Valence-band holes in Bi1 K1 O2 in C2/c was studied in r2SCAN with spin–orbit coupling, where its highest power factor over relaxation time (300 K) equals 8.7 ×10¹⁰ W/(m K² s), its highest power factor over relaxation time (600 K) equals 23 ×10¹⁰ W/(m K² s) and its highest power factor over relaxation time (900 K) equals 32 ×10¹⁰ W/(m K² s). Al5 Ba5 Si1 in P-6m2 was studied in r²SCAN, where its unscreened plasma energy of free electrons equals 2.17 eV, its least unscreened plasma energy over polarisations equals 1.91 eV, its lowest plasmon equals 9.97 eV, its sunlight absorbed by an opaque piece equals 49 %, its daylight through a 10 nm film equals 28 % and its width of hyperbolic range equals 0.00 eV. ScCoBN in P4/nmm was studied in PBEsol+DMFT, where its largest lasting moment of a d shell in the paramagnet equals 0.134 μB, its largest instantaneous moment of a d shell equals 1.411 μB and its mass enhancement of the quasiparticles equals 1.322. Within r2SCAN+rVV10, CuZn(110) on top of TiO2(101) (anatase structure) (remark: this method failed a lab check: a work of adhesion's change between two substrates) is found to have a work of separation of 0.76 J/m², a work of adhesion (at most twice the metal's surface energy) of 0.76 J/m² and a contact angle of 122 degrees.